Compound & Symmetry & Theory & Result \\
\hline
Hf2FeCo2 & Immm, No. 71 & DFT-r2SCAN & ρλ along the worst axis 21.4 ×10⁻¹⁶ Ω m² \\
FeRuSi2 & Pmma, No. 51 & DFT-r2SCAN & ρλ along the worst axis 37.1 ×10⁻¹⁶ Ω m² \\
WMoNiP3 & C2/m, No. 12 & DFT-r2SCAN & ρλ along the worst axis 29.7 ×10⁻¹⁶ Ω m² \\
Ti2V4C3P3 & C2/c, No. 15 & DFT-r2SCAN & ρλ along the worst axis 25.6 ×10⁻¹⁶ Ω m² \\
ScMgCu2 & P4/mmm, No. 123 & DFT-r2SCAN & ρλ along the worst axis 10.3 ×10⁻¹⁶ Ω m² \\
SrMg9Au2 & I41/amd & DFT-r2SCAN & ρλ along the worst axis 35.6 ×10⁻¹⁶ Ω m² \\
PrCuSn2 & Cmcm & DFT-r2SCAN & ρλ along the worst axis 60.1 ×10⁻¹⁶ Ω m² \\
Ti5VC6 & C2/m, No. 12 & DFT-r2SCAN & ρλ along the worst axis 16.3 ×10⁻¹⁶ Ω m² \\
YAg5 & C2/m & DFT-r2SCAN & ρλ along the worst axis 15.8 ×10⁻¹⁶ Ω m² \\
Ca3YMn4O12 & Pm & r²SCAN+U & ρλ along the worst axis 50.0 ×10⁻¹⁶ Ω m²; transport spin polarization 100 % \\
Zr2Rh2Au & P4/mbm & DFT-r2SCAN & ρλ along the worst axis 14.9 ×10⁻¹⁶ Ω m² \\
CrMn2AlC & P4/mmm, No. 123 & DFT-r2SCAN & ρλ along the worst axis 22.8 ×10⁻¹⁶ Ω m² \\
ScPd3Si2 & C2/m, No. 12 & DFT-r2SCAN & ρλ along the worst axis 28.2 ×10⁻¹⁶ Ω m² \\
Hf2ZrNiIr2Al3 & Amm2, No. 38 & DFT-r2SCAN & ρλ along the worst axis 59.4 ×10⁻¹⁶ Ω m² \\
Ca4Cu3Ag & Pmm2, No. 25 & DFT-r2SCAN & ρλ along the worst axis 22.6 ×10⁻¹⁶ Ω m² \\
NiRh4Ga3 & Pmmm & DFT-r2SCAN & ρλ along the worst axis 32.1 ×10⁻¹⁶ Ω m²; transport spin polarization 45 % \\